Simulation summary

At the r2SCAN+U level, orthorhombic CoV3O8 in Iba2, no. 45 shows a calculated density of 3.81 g/cm3 and an energy above the lowest-energy combination of other phases of -6 meV/atom. At the r2SCAN meta-GGA level, tetragonal In2SbP in I-42d, no. 122 shows a calculated density of 5.28 g/cm3, an energy above the lowest-energy combination of other phases of 26 meV/atom and a cohesive energy per atom of 2.97 eV per atom. According to r2SCAN meta-GGA, Pt2Ti3Si4 in P3m1 has a calculated density of 7.193 g/cm3, a mean NN distance of 2.459 Å, a lattice parameter a of 3.529 Å, a c-axis lattice parameter of 13.83 Å and a mean distance between the Ti site and its first-shell neighbors of 2.702 Å. At the HSE06 hybrid DFT level, tetragonal Na2ZnSiSe4 in I-42m, no. 121 shows a calculated density of 3.593 g/cm3, a mean NN distance of 2.447 Å, a lattice parameter a of 5.561 Å, a c-axis lattice parameter of 13.61 Å and an average Zn-site bond length (4 nearest neighbors) of 2.515 Å. According to r2SCAN+U, AgV(SO4)2 in C2/m has a calculated density of 3.78 g/cm3. At the vdW-DF-cx level, rhombohedral Sb7Te in R3m, no. 160 shows a calculated density of 6.59 g/cm3 and a Fermi-level density of states of 0.48 per eV per atom. At the r2SCAN meta-GGA level, orthorhombic TiFeAl in Cmcm, no. 63 shows a calculated density of 5.06 g/cm3. At the r2SCAN meta-GGA level, LuScN2 in R-3m shows a calculated density of 8.31 g/cm3, an energy above the lowest-energy combination of other phases of 25 meV/atom and a cohesive energy per atom of 6.56 eV per atom. According to HSE06 hybrid DFT, cubic KRbNaInF6 in F-43m, no. 216 has a calculated density of 3.810 g/cm3, a mean NN distance of 2.293 Å, a lattice parameter a of 8.689 Å, an average distance between Rb and its 12 nearest neighbours of 3.074 Å and an average distance between K and its 12 nearest neighbours of 3.074 Å. According to r2SCAN meta-GGA, tetragonal Mn4CoIrSi2 in P-4m2, no. 115 has a calculated density of 9.12 g/cm3. At the r2SCAN meta-GGA level, tetragonal TaVO4 in I41md, no. 109 shows a calculated density of 7.42 g/cm3, an energy above the lowest-energy combination of other phases of -35 meV/atom and a cohesive energy per atom of 6.94 eV per atom. At the r2SCAN+rVV10 level, trigonal YAl3Se6 in P-31m, no. 162 shows a calculated density of 4.14 g/cm3, an energy above the lowest-energy combination of other phases of 48 meV/atom and a cohesive energy per atom of 4.43 eV per atom. According to r2SCAN meta-GGA, TaNb3As4O4 in Cm has a calculated density of 5.664 g/cm3, a mean NN distance of 2.073 Å, a lattice parameter a of 18.33 Å, a b lattice parameter of 3.863 Å, a c-axis lattice parameter of 7.232 Å and an interaxial angle β in the conventional cell of 109.5 deg. At the r2SCAN meta-GGA level, hexagonal WMo2N3 in P-62m, no. 189 shows a calculated density of 11.43 g/cm3, an energy above the lowest-energy combination of other phases of 194 meV/atom, a cohesive energy per atom of 5.94 eV per atom and a Fermi-level density of states of 0.51 per eV per atom. At the r2SCAN meta-GGA level, orthorhombic In2AlP3 in Imm2, no. 44 shows a calculated density of 4.06 g/cm3, an energy above the lowest-energy combination of other phases of 6 meV/atom and a cohesive energy per atom of 3.59 eV per atom. According to r2SCAN meta-GGA, orthorhombic Ca3Zn4Ge4 in Immm, no. 71 has a calculated density of 5.21 g/cm3, an energy above the lowest-energy combination of other phases of 21 meV/atom, a cohesive energy per atom of 3.01 eV per atom and a Fermi-level density of states of 0.15 per eV per atom. According to r2SCAN+rVV10, a-Hf–Al–O (20.8 at.% Hf, 15.1 at.% Al and 64.2 at.% O) (remark: a learned potential made the glass) has a mass density (ρ) of 7.508 g/cm3, a modulus of elasticity in tension of 155.589 GPa, a mean cation coordination number of 5.826, a mean bond length of 2.012 Å and a ΔEf of -3.533 eV per atom. According to DFT (PBEsol), monoclinic RbCa8Ga9Ta2WSi6O42 in C2, no. 5 has a calculated density of 4.67 g/cm3 and an energy above the lowest-energy combination of other phases of 26 meV/atom. At the r2SCAN+rVV10 level, a-GeTeSe8 (remark: a learned potential made the glass) shows a mass density (ρ) of 4.344 g/cm3, a modulus of elasticity in tension of 12.1 GPa, a mean number of nearest neighbours of 2.21, a mean bond length of 2.411 Å and a ΔEf of 0.0138 eV per atom. According to r2SCAN meta-GGA, triclinic Cd2Si3GeO10 in P-1, no. 2 has a calculated density of 5.409 g/cm3, a mean NN distance of 1.731 Å, a lattice parameter a of 5.253 Å, a b lattice parameter of 5.339 Å, a c-axis lattice parameter of 6.735 Å and an average Cd-site bond length (7 nearest neighbors) of 2.371 Å. According to DFT (PBEsol), Ce6BeO12 in R-3 has a calculated density of 6.60 g/cm3, an energy above the lowest-energy combination of other phases of 210 meV/atom and a Fermi-level density of states of 1.36 per eV per atom. According to r2SCAN meta-GGA, cubic Mo3Co2BeC in Fd-3m, no. 227 has a calculated density of 8.68 g/cm3, an energy above the lowest-energy combination of other phases of 26 meV/atom, a cohesive energy per atom of 5.50 eV per atom and a Fermi-level density of states of 0.66 per eV per atom. According to r2SCAN meta-GGA, CsHg2TlTe4 in I222 has a calculated density of 6.120 g/cm3, a mean NN distance of 2.852 Å, a lattice parameter a of 7.431 Å, a b lattice parameter of 9.253 Å, a c-axis lattice parameter of 9.856 Å and an average Tl-site bond length (4 nearest neighbors) of 2.889 Å. At the r2SCAN meta-GGA level, tetragonal Ru16Si16H in I4/mmm, no. 139 (spin-unpolarized) shows a calculated density of 8.56 g/cm3, a cohesive energy per atom of 5.95 eV per atom and a Fermi-level density of states of 0.151 per eV per atom. At the r2SCAN+rVV10 level, a-Si–B–O (29.4 at.% Si, 4.8 at.% B and 65.9 at.% O) (remark: a learned potential made the glass) shows a mass density (ρ) of 2.17 g/cm3. At the HSE06 hybrid DFT level, rhombohedral MnN in R3m, no. 160 shows a calculated density of 4.91 g/cm3 and an energy above the lowest-energy combination of other phases of 264 meV/atom. According to r2SCAN meta-GGA, monoclinic CdBe2Te3 in Cc, no. 9 has a calculated density of 5.41 g/cm3 and a cohesive energy per atom of 3.05 eV per atom. According to r2SCAN meta-GGA, La2NiPd3Ga4 in P-4m2 (remark: elastically unstable) has a calculated density of 8.11 g/cm3. At the r2SCAN meta-GGA level, monoclinic BaWN3 in P21/c, no. 14 shows a calculated density of 7.18 g/cm3, an energy above the lowest-energy combination of other phases of 39 meV/atom and a cohesive energy per atom of 5.66 eV per atom. At the r2SCAN meta-GGA level, trigonal Al3CrZr24N32 in P-3m1, no. 164 shows a calculated density of 6.29 g/cm3, an energy above the lowest-energy combination of other phases of 144 meV/atom, a cohesive energy per atom of 6.74 eV per atom and a Fermi-level density of states of 0.20 per eV per atom. According to r2SCAN+rVV10, a-Ti–Ta–Al–O (17 at.% Ti, 11.5 at.% Ta, 3.5 at.% Al and 68 at.% O) (remark: a learned potential made the glass) has a mass density (ρ) of 5.37 g/cm3. At the r2SCAN meta-GGA level, CsRbNa2TiTe4 in P2 shows a calculated density of 3.566 g/cm3, a mean NN distance of 3.000 Å, a lattice parameter a of 7.207 Å, a b lattice parameter of 7.136 Å, a c-axis lattice parameter of 8.138 Å and an interaxial angle β in the conventional cell of 113.8 deg.